r²SCAN run on Pb6SiO8 [P31c], (11-20) facet finished: γ_surf = 0.28 J m⁻²
r²SCAN run on barium indium oxide (Ba3In4O9) [R32] finished: E_above_hull = 18 meV atom⁻¹, cohesive energy (E_coh) = 4.82 eV per atom, ρ_calc = 6.83 g/cm³
r²SCAN run on Au-Sn compound AuSn [P-6m2] finished: computed bandgap energy = 0.00 eV; vs experiment: AuSn (B8_1, P63/mmc): band gap = 0 eV (a metal, no gap)
r2SCAN with HSE06 band edges run on TiCu2Al/c-BN(110) contact (remark: this method failed its lab check) finished: Schottky barrier Φn = 2.77 eV, Schottky barrier Φp = 3.01 eV